First-principles data

Formula  Symmetry  Functional  Result
LaKSe2  R-3m  r2SCAN meta-GGA  conventional cell volume (hexagonal axes) 389.3 Å³; number of atoms in the cell 12
Sn2Co2Ge  P-3m1  r2SCAN meta-GGA  conventional cell volume 1177 Å³; number of formula units Z 12
wurtzite magnesium telluride  -  DFT (PBEsol)  conventional cell volume (Z = 2) 133.6 Å³
YAu2Ge2  I4/mmm  r2SCAN meta-GGA  conventional cell volume (Z = 2) 197.7 Å³
Cr3MoNbC2  Cm  HSE06 hybrid DFT  conventional cell volume 147.0 Å³; number of atoms in the cell 14
Al3LaLi  I-4m2  DFT (PBE)  conventional cell volume (10 atoms) 215.0 Å³; volume per atom 21.50 Å³
WZ indium phosphide  -  r²SCAN+rVV10  conventional cell volume (Z = 2) 102.0 Å³
GaAuSc  P-6m2  DFT (PBEsol)  conventional cell volume 107.4 Å³; number of formula units Z 2
ZnSrOSe  P6_3mc  HSE06 hybrid DFT  conventional cell volume (8 atoms) 166.7 Å³
RbSbSe3  P-1  optB86b-vdW  conventional cell volume 314.7 Å³; number of atoms in the cell 10
Zn4SrSe5  P2_13  r2SCAN meta-GGA  conventional cell volume 966.0 Å³; number of atoms in the cell 40
Pt2Ni2GeSi3  Pm  revPBE  conventional cell volume 116.0 Å³; number of atoms in the cell 8